{"formula": "Cs2Cd3Te4", "sg": "Ibam", "xc": "r²SCAN+rVV10", "bulk-to-shear modulus ratio": 1.97, "P-wave velocity V_P [km s⁻¹]": 2.50, "shear-wave speed c_s [km s⁻¹]": 1.38, "mean acoustic wave velocity [km s⁻¹]": 1.54, "θ_D [K]": 136, "glass limit of κ_lat [W/m-K]": 0.26}
{"formula": "C12H12CrO6", "sg": "R3", "xc": "r²SCAN+rVV10", "bulk-to-shear modulus ratio": 2.01, "P-wave velocity V_P [km s⁻¹]": 3.63, "shear-wave speed c_s [km s⁻¹]": 1.99, "mean acoustic wave velocity [km s⁻¹]": 2.22, "θ_D [K]": 311, "glass limit of κ_lat [W/m-K]": 0.94}
{"formula": "YVFe4", "sg": "F-43m", "xc": "DFT-r2SCAN", "remark": "metallic, and in good metals electrons carry most of the heat", "bulk-to-shear modulus ratio": 2.01, "P-wave velocity V_P [km s⁻¹]": 5.37, "shear-wave speed c_s [km s⁻¹]": 2.94, "mean acoustic wave velocity [km s⁻¹]": 3.27, "θ_D [K]": 397, "glass limit of κ_lat [W/m-K]": 1.0}
{"formula": "PdAgZn14", "sg": "P4/mmm", "xc": "DFT-r2SCAN", "remark": "metallic, and in good metals electrons carry most of the heat", "bulk-to-shear modulus ratio": 4.28, "P-wave velocity V_P [km s⁻¹]": 4.01, "shear-wave speed c_s [km s⁻¹]": 1.69, "mean acoustic wave velocity [km s⁻¹]": 1.91, "θ_D [K]": 235, "glass limit of κ_lat [W/m-K]": 0.70}
{"formula": "Cu3MgV4O14", "sg": "P1", "xc": "DFT-r2SCAN", "bulk-to-shear modulus ratio": 2.39, "P-wave velocity V_P [km s⁻¹]": 5.65, "shear-wave speed c_s [km s⁻¹]": 2.92, "mean acoustic wave velocity [km s⁻¹]": 3.27, "θ_D [K]": 411, "glass limit of κ_lat [W/m-K]": 1.1}
{"formula": "TiRh2Ir", "sg": "P4/mmm", "xc": "DFT-r2SCAN", "remark": "metallic, and in good metals electrons carry most of the heat", "bulk-to-shear modulus ratio": 1.75, "P-wave velocity V_P [km s⁻¹]": 6.06, "shear-wave speed c_s [km s⁻¹]": 3.45, "mean acoustic wave velocity [km s⁻¹]": 3.83, "θ_D [K]": 473, "glass limit of κ_lat [W/m-K]": 1.2}
{"formula": "Eu3Ni4Ga4", "sg": "I-43m", "xc": "DFT-r2SCAN", "remark": "metallic, and in good metals electrons carry most of the heat", "bulk-to-shear modulus ratio": 2.26, "P-wave velocity V_P [km s⁻¹]": 4.15, "shear-wave speed c_s [km s⁻¹]": 2.19, "mean acoustic wave velocity [km s⁻¹]": 2.44, "θ_D [K]": 275, "glass limit of κ_lat [W/m-K]": 0.68}
{"formula": "ZnCoMnF6", "sg": "P-31c", "xc": "r²SCAN+U", "bulk-to-shear modulus ratio": 2.80, "P-wave velocity V_P [km s⁻¹]": 5.65, "shear-wave speed c_s [km s⁻¹]": 2.78, "mean acoustic wave velocity [km s⁻¹]": 3.12, "θ_D [K]": 406, "glass limit of κ_lat [W/m-K]": 1.2}
{"formula": "Fe2CoGe", "sg": "P4/mmm", "xc": "DFT-r2SCAN", "remark": "metallic, and in good metals electrons carry most of the heat", "bulk-to-shear modulus ratio": 2.11, "P-wave velocity V_P [km s⁻¹]": 5.36, "shear-wave speed c_s [km s⁻¹]": 2.89, "mean acoustic wave velocity [km s⁻¹]": 3.22, "θ_D [K]": 417, "glass limit of κ_lat [W/m-K]": 1.2}
{"formula": "Fe3Si", "sg": "Pm-3m", "measured": "Fe3Si (Fm-3m): Debye temperature = 437 K (calorimetric)", "xc": "DFT-r2SCAN", "remark": "metallic, and in good metals electrons carry most of the heat", "bulk-to-shear modulus ratio": 2.13, "P-wave velocity V_P [km s⁻¹]": 6.26, "shear-wave speed c_s [km s⁻¹]": 3.36, "mean acoustic wave velocity [km s⁻¹]": 3.75, "θ_D [K]": 493, "glass limit of κ_lat [W/m-K]": 1.4}
{"formula": "Cu2ZnSi", "sg": "R-3m", "xc": "DFT-r2SCAN", "remark": "metallic, and in good metals electrons carry most of the heat", "bulk-to-shear modulus ratio": 3.22, "P-wave velocity V_P [km s⁻¹]": 5.05, "shear-wave speed c_s [km s⁻¹]": 2.37, "mean acoustic wave velocity [km s⁻¹]": 2.67, "θ_D [K]": 343, "glass limit of κ_lat [W/m-K]": 1.0}
{"formula": "Ba2IrH5", "sg": "I4mm", "xc": "DFT-r2SCAN", "bulk-to-shear modulus ratio": 1.98, "P-wave velocity V_P [km s⁻¹]": 3.29, "shear-wave speed c_s [km s⁻¹]": 1.81, "mean acoustic wave velocity [km s⁻¹]": 2.02, "θ_D [K]": 236, "glass limit of κ_lat [W/m-K]": 0.60}